| Crystal | Space group | Functional | Result |
|---|---|---|---|
| C13H14F2N6O2 | P-1 | r2SCAN+rVV10 | electron effective mass at 7° from [110] 2.7 m_e; electron effective mass at 33° from [1−10] 3.8 m_e; me* at 7° from the ab-plane normal 11 m_e |
| KInCl3 | P-3 | r2SCAN+rVV10 | electron effective mass in the ab plane 1.5 m_e; me* along c 0.67 m_e |
| AcPuN2Br | P21/m | r²SCAN | electron effective mass along b 6.8 m_e; me* along c 14 m_e |
| C7H10N6O8S | P-1 | r2SCAN+rVV10 | electron effective mass at 4° from the b axis 6.2 m_e; electron effective mass in a direction tilted 9 degrees from the c axis 20 m_e |
| Na3TmBr6 | C2 | r2SCAN+rVV10 | electron effective mass at 15° from the normal to the bc plane 1.4 m_e; electron effective mass along b 1.6 m_e; electron effective mass in a direction tilted 15 degrees from the c axis 1.8 m_e |
| NaAgMnCl6 | C2 | r2SCAN+U+rVV10 | electron effective mass along b 7.2 m_e |
| Li5RuO5 | C2/m | r²SCAN | electron effective mass along b 1.3 m_e; conduction-band effective mass at 2° from the a axis 8.6 m_e; me* at 2° from the ab-plane normal 49 m_e |
| KZnPS4 | P21/m | r2SCAN+rVV10 | electron effective mass along b 0.72 m_e; effective mass of electrons in the [101] direction 0.97 m_e; conduction-band effective mass at 23° from the a axis 8.8 m_e |
| CoGaIO6 | P-31c | r²SCAN | electron effective mass in the ab plane 0.42 m_e; me* along c 0.46 m_e |
| KAgZnSe2 | Cmme | r2SCAN+rVV10 | electron effective mass along b 0.23 m_e; me* along c 0.31 m_e; electron effective mass along the a axis 0.32 m_e |
| Sr5Ca3Mn3Ti5O24 | P1 | r2SCAN+U | electron effective mass in a direction tilted 11 degrees from the c axis 0.37 m_e; electron effective mass m* along a direction tilted 11° from the reciprocal axis b* 0.38 m_e; electron effective mass along the a axis 23 m_e |
| Na2PHS4 | Pmn21 | r2SCAN+rVV10 | me* along c 0.50 m_e; electron effective mass along b 0.93 m_e; electron effective mass along the a axis 1.8 m_e |